DFT results

We ran DFT-r2SCAN on SrTaAsO6 (space group P312) (T = 300 K) and found that its lattice contribution to the thermal conductivity parallel to a is 6.2 W m-1 K-1, its κ_lat (b axis) is 6.2 W m-1 K-1 and its lattice thermal conductivity along the c axis is 3.2 W m-1 K-1.
We ran MACE-MPA-0 (machine-learned potential) on Ag4Zn2SnSiO8 (space group P1) (-0.8% biaxial strain in the (100) plane) and found that its energy difference ΔE with respect to the unstrained lattice is 0.541 meV atom⁻¹ and its mean biaxial stress (tension positive) is -0.721 GPa.
We ran MS-B86bl on ScCoAl2 (space group P4/mmm) and found that its average volume per atom is 15.5 Å^3/atom.
We ran HSE06+D3 on TeSO4 (space group C2/c) (at 8 GPa) (remark: doubtful) and found that its hole eff. mass (directional harmonic avg.) is 1.580 m₀.
We ran PET-OMat-S (machine-learned potential) on Ca2PdCuN2 (space group Pmmm) and found that its bulk modulus B0 is 94 GPa.
We ran LDA+SOC on Ba4AuGa (space group P4/mmm) (remark: doubtful) and found that its DOS within ~0.2 eV of EF is 1.080 states/eV per atom.
When tetragonal CHN is calculated with rVV10 (remark: without LO-TO splitting), the highest Γ-point phonon frequency is 3110 1/cm.
When BaCdPF (space group P4/nmm) is calculated with full matrix elements in PBEsol, on HSE06's bands, the μe from full e–ph matrix elements is 92 cm² V⁻¹ s⁻¹.
We ran strained cells' levels (r²SCAN, without spin-orbit coupling) on alpha-arsenic telluride (space group C2/m) (temperature: 300, bands: hse06, carriers: holes, doping: 19) and found that its valence-band deformation potential is 2.5 eV.
We ran WC on Cd3SSeTe(100) surface (space group Imm2) (8.7 Å thick film) and found that its valence band maximum below the vacuum level is 5.44 eV.
When Bi3IrO7 (space group Cmcm) is calculated with DFT-r2SCAN, the theoretical bandgap energy is 0.00 eV.
We ran r²SCAN+rVV10 with HSE06 band edges on Li substituting for Zn (Li_{Zn}) in CdZn3Te4 (space group P-43m) and found that its transition level ε(0/-1) measured from the VBM is 0.08 eV and its transition level ε(0/-1) measured down from the CBM is 1.96 eV.
We ran r²SCAN+rVV10 on cubic CdF2(111) covered by CrSi2-type TaGe2(0001) (remark: this method failed a lab check: work of separation) and found that its work of separation W_sep is 1.14 J/m2.
We ran r²SCAN+U on NaCuPd2F8 (space group C2/m) and found that its Cu quadrupolar coupling constant CQ (absolute value) is 148 MHz and its Cu NQR frequency ν_NQR (highest line) is 74.3 MHz.
When amorphous Si0.69La0.31O1.23N0.41 is calculated with r²SCAN+rVV10 (remark: a learned potential made the glass), the density is 3.997 g/cm³, the elastic modulus is 92.346 GPa, the cation coordination number (mean) is 4.923, the average distance between bonded atoms is 2.049 Å and the E_form is -2.732 eV per atom.
When La6SeS5 (space group C2/m) is calculated with r²SCAN+rVV10, the lanthanum 5d density of states at the Fermi energy per eV per lanthanum atom is 0.82, the lanthanum 4f density of states at the Fermi energy per eV per lanthanum atom is 0.20, the selenium 4p density of states at the Fermi energy per eV per selenium atom is 0.070 and the sulfur 3p density of states at the Fermi energy per eV per sulfur atom is 0.064.
We ran DFT-HSE06 on HfV3O9 (space group Cc) and found that its theoretical smallest direct gap is 1.98 eV and its theoretical band-gap energy (incl. SOC) is 1.84 eV.
When Mg2PdO4 (space group Cmmm) is calculated with MACE-MPA-0 (machine-learned potential), the bulk modulus B0 is 103 GPa.
When KLuO2 (space group R-3m) (temperature: 300) is calculated with DFT-r2SCAN, the phonon thermal conductivity along the c axis at room temperature from r2SCAN Boltzmann transport calculations is 4.20 W m-1 K-1.
When Mg3Zn4 (space group P63/m) is calculated with DFT-r2SCAN, the real permittivity ε′ at 633 nm is -38 and the imaginary part of the relative permittivity at 633 nm is 24.
When TaRu (space group P4/mmm) (+1.5% uniaxial strain along [001]) is calculated with DFT-r2SCAN (remark: doubtful: two programs disagree under PBEsol), the extinction coefficient k at 193 nm is 3.281.
We ran DFT-r2SCAN on Zr12ZnIn3 (space group P4/mmm) and found that its average Bader charge of Zr is 0.49 e, its average Bader charge of Zn is -1.37 e and its average Bader charge of In is -1.49 e.
We ran r²SCAN+rVV10 on RbCu2I3 (space group Cmcm) (remark: has imaginary modes) and found that its lowest phonon frequency ω_min (imaginary shown as negative) is -13 1/cm, its maximum phonon wavenumber is 182 1/cm and its highest LO phonon frequency at Γ is 182 1/cm.
We ran r²SCAN shifted to the HSE06 gap on Cd(NO3)(OH) (space group P21/c) and found that its refractive index (589 nm, 6° from c) is 1.66, its refractive index n along [010] at λ = 589 nm is 1.74 and its n (λ = 589 nm, E nearly ⊥ bc) is 1.83.